Simulation summary

We ran r2SCAN+rVV10 on La2ZnBi4 in P-4m2 and found that its theoretical band gap is 0.00 eV.
When Cu3Au-type MnPt₃ ((110)-plane biaxial strain: +1.6%) is calculated with DFT-HSE06, the theoretical band gap is 0.00 eV.